DFT results

compound  symmetry  method  remark  result
trigonal TiMoS2Se2  P3m1  r2SCAN+D3(BJ)  -  volume of the conventional unit cell (Z = 1) 118.8 Å³; volume per atom 19.80 Å³
aluminium antimonide  -  PET-MAD-S 1.6 (machine-learned potential)  -  volume of the conventional unit cell 236.6 Å³; number of formula units Z 4; volume per atom 29.58 Å³
hexagonal FrMnCl3  P63/mmc  DFT (r2SCAN)  not the ground state  volume of the conventional unit cell (10 atoms) 299.3 Å³
HfZrCo4  F-43m  DFT-PBEsol  -  volume of the conventional unit cell 312.5 Å³; number of atoms in the cell 24
Yb2Ti2O7  Fd-3m  PBE+D3  -  volume of the conventional unit cell (Z = 8) 1016 Å³; volume per atom 11.54 Å³
tetragonal LiGdHg22Cd8S32  P-42m  r2SCAN+rVV10  -  volume of the conventional unit cell 1626 Å³; number of formula units Z 1; volume per atom 25.41 Å³
monoclinic Pb5Se5S  C2/m  GFN1-xTB (tight binding)  -  volume of the conventional unit cell 577.0 Å³; number of formula units Z 2
monoclinic caesium uranyl chloride  C2/m  DFT (r2SCAN)  -  volume of the conventional unit cell 535.1 Å³; number of formula units Z 2; volume per atom 29.73 Å³
orthorhombic Bi2HfS5  Pnma  r2SCAN+rVV10  -  volume of the conventional unit cell 692.5 Å³; number of atoms in the cell 32
KTaI3Cl3  R3m  r2SCAN+rVV10  -  volume of the conventional unit cell (hexagonal axes, Z = 3) 933.6 Å³
hexagonal Cr2SbTe  P-6m2  AM05  -  volume of the conventional unit cell (4 atoms) 79.11 Å³
monoclinic ordered In0.5Ga0.25Al0.25N  Pm  DFT-PBEsol  -  volume of the conventional unit cell 105.2 Å³; number of atoms in the cell 8
LiBO2  P21/c  DFT (r2SCAN)  -  volume of the conventional unit cell 148.0 Å³; number of formula units Z 4
cubic MnPdNi4  F-43m  vdW-DF-cx  -  volume of the conventional unit cell 282.6 Å³; number of atoms in the cell 24; volume per atom 11.78 Å³
hexagonal Y3RhAl3Sn2  P-62m  DFT-PBEsol  -  volume of the conventional unit cell 190.9 Å³; number of atoms in the cell 9
orthorhombic PtCo2GaAl2  Cmmm  PET-OMat-S (machine-learned potential)  -  volume of the conventional unit cell 154.7 Å³; number of formula units Z 2